HfZrBi [P4/nmm] by r²SCAN => plasma frequency 3.89 eV, rms Fermi velocity 4.44 ×10⁵ m/s, resistivity times mean free path 16.5 ×10⁻¹⁶ Ω m², lowest plasma frequency 2.38 eV, highest plasma frequency 4.46 eV, resistivity times mean free path along best axis 13.2 ×10⁻¹⁶ Ω m²
Cu4La2SnZn [P-3m1] by r²SCAN => mean Bader basin volume (La) 23.3 Å³, mean Bader basin volume (Cu) 17.7 Å³, mean Bader basin volume (Zn) 18.1 Å³, mean Bader basin volume (Sn) 25.4 Å³
C4RhSc3 [Immm] by r²SCAN => elastic constant (C11) 273 GPa, elastic constant (C12) 132 GPa, elastic constant (C13) 93.4 GPa, elastic constant (C22) 388 GPa, elastic constant (C23) 128 GPa, elastic constant (C33) 374 GPa
CdNaSb [Pnma] by r2SCAN + SOC (remark: The undoped crystal's own electrons and holes change the coefficient by 10 μV/K or more up to 10¹⁸ per cm³ at 300 K, up to 10¹⁹ at 600 K and up to 10²⁰ at 900 K, and the second set's often at heavier doping and lower temperature too. Those values, of which some even have their sign reversed, hang on the gap, and on giving electrons and holes the same relaxation time. r2SCAN usually makes a gap too narrow. HSE06 gives these bands a gap of 0.43 eV) => undoped Seebeck coefficient (300 K) -278 μV/K, undoped Seebeck coefficient (600 K) -188 μV/K, undoped Seebeck coefficient (900 K) -151 μV/K
Ir2RhW [Ama2] by r²SCAN => colour CIELAB (L*) 82, colour CIELAB (a*) -1, colour CIELAB (b*) -1, colour CIELAB (C*) 2
Ba2I6V [P2_1/c] by r2SCAN+U+rVV10 => sizes of spin moments (with spin-orbit coupling, V) 2.68 μB, net spin moment (with spin-orbit coupling) 3.00 μB per formula unit
PaSe3Tl [R-3] by HSE => calculated band gap 1.40 eV
Cu4Ge4Hf2Zr [Immm] by r²SCAN => states at the Fermi level 0.40 per eV per atom